DFT results

Ca2Cu3O5 (space group Cmmm) / r2SCAN shifted to the HSE06 gap / zero-frequency electronic refractive index 2.41 / high-frequency dielectric constant 5.79 / index of refraction at 589 nm 2.63 / static electronic birefringence 0.888 / Δn at 589 nm 1.202 / Abbe number 7.2
CsGaSb2 (space group C2/c) / r2SCAN+rVV10 shifted to the HSE06 gap / zero-frequency electronic refractive index 3.31 / high-frequency dielectric constant 10.9 / index of refraction at 589 nm 3.63 / static electronic birefringence 0.462 / Δn at 589 nm 1.164 / lowest photon energy with direct absorption coefficient α_dir ≥ 1 μm⁻¹ 0.97 eV
Ca2Pt3O8 (space group R-3m) / r2SCAN shifted to the HSE06 gap / zero-frequency electronic refractive index 2.22 / high-frequency dielectric constant 4.92 / index of refraction at 589 nm 2.30 / static electronic birefringence 0.220 / Δn at 589 nm 0.246 / Abbe number 20
CsKSiF6 (space group P312) / r2SCAN shifted to the HSE06 gap / zero-frequency electronic refractive index 1.35 / high-frequency dielectric constant 1.81 / index of refraction at 589 nm 1.35 / static electronic birefringence 0.005 / Δn at 589 nm 0.005 / Abbe number 110
YZrIrO6 (space group P-31c) / r2SCAN shifted to the HSE06 gap / zero-frequency electronic refractive index 2.57 / high-frequency dielectric constant 6.63 / index of refraction at 589 nm 1.95 / static electronic birefringence 0.534 / Δn at 589 nm 1.836 / lowest photon energy with direct absorption coefficient α_dir ≥ 1 μm⁻¹ 1.59 eV
Cm2MoN4 (space group Fddd) / r2SCAN shifted to the HSE06 gap / zero-frequency electronic refractive index 2.80 / high-frequency dielectric constant 7.83 / index of refraction at 589 nm 3.10 / static electronic birefringence 0.152 / Δn at 589 nm 0.122 / lowest photon energy with direct absorption coefficient α_dir ≥ 1 μm⁻¹ 2.19 eV
MnFe3(PO4)4 (space group Pmn21) / r2SCAN+U shifted to the HSE06 gap / zero-frequency electronic refractive index 1.85 / high-frequency dielectric constant 3.42 / index of refraction at 589 nm 1.90 / static electronic birefringence 0.059 / Δn at 589 nm 0.064 / Abbe number 19
CaSc2O4 (space group Cmcm) / r2SCAN shifted to the HSE06 gap / zero-frequency electronic refractive index 1.97 / high-frequency dielectric constant 3.89 / index of refraction at 589 nm 2.01 / static electronic birefringence 0.039 / Δn at 589 nm 0.043 / Abbe number 39
Ca3Tb2PuN6 (space group C2/m) / r2SCAN shifted to the HSE06 gap / zero-frequency electronic refractive index 2.70 / high-frequency dielectric constant 7.28 / index of refraction at 589 nm 2.87 / static electronic birefringence 0.171 / Δn at 589 nm 0.269 / lowest photon energy with direct absorption coefficient α_dir ≥ 1 μm⁻¹ 1.72 eV
AcCoTcO6 (space group P312) / r2SCAN+U shifted to the HSE06 gap / zero-frequency electronic refractive index 2.44 / high-frequency dielectric constant 5.97 / index of refraction at 589 nm 2.64 / static electronic birefringence 0.161 / Δn at 589 nm 0.275 / lowest photon energy with direct absorption coefficient α_dir ≥ 1 μm⁻¹ 1.94 eV
Mg3ZnPo4 (space group P-43m) / r2SCAN shifted to the HSE06 gap + SOC / zero-frequency electronic refractive index 2.81 / high-frequency dielectric constant 7.87 / index of refraction at 589 nm 3.08 / lowest photon energy with direct absorption coefficient α_dir ≥ 1 μm⁻¹ 0.82 eV / calculated absorption threshold measured from the band-gap energy 0.09 eV / lowest photon energy with direct absorption coefficient α_dir ≥ 10 μm⁻¹ 2.18 eV
C10H10CrO5S (space group P-1) / r2SCAN+rVV10 shifted to the HSE06 gap / zero-frequency electronic refractive index 1.88 / high-frequency dielectric constant 3.55 / index of refraction at 589 nm 1.98 / static electronic birefringence 0.142 / Δn at 589 nm 0.209 / Abbe number 11
Sr6CaZr(BO3)6 (space group R-3) / r2SCAN shifted to the HSE06 gap / zero-frequency electronic refractive index 1.72 / high-frequency dielectric constant 2.95 / index of refraction at 589 nm 1.74 / static electronic birefringence 0.011 / Δn at 589 nm 0.011 / Abbe number 58
CeAc(BO3)2 (space group C2/c) / r2SCAN+U shifted to the HSE06 gap / zero-frequency electronic refractive index 1.75 / high-frequency dielectric constant 3.06 / index of refraction at 589 nm 1.76 / static electronic birefringence 0.063 / Δn at 589 nm 0.066 / Abbe number 69
CsNaThF6 (space group P-3) / r2SCAN shifted to the HSE06 gap / zero-frequency electronic refractive index 1.50 / high-frequency dielectric constant 2.26 / index of refraction at 589 nm 1.51 / static electronic birefringence 0.009 / Δn at 589 nm 0.009 / Abbe number 90
Li2CdGeBr6 (space group R3) / r2SCAN+rVV10 shifted to the HSE06 gap / zero-frequency electronic refractive index 2.13 / high-frequency dielectric constant 4.52 / index of refraction at 589 nm 2.23 / static electronic birefringence 0.008 / Δn at 589 nm 0.009 / Abbe number 15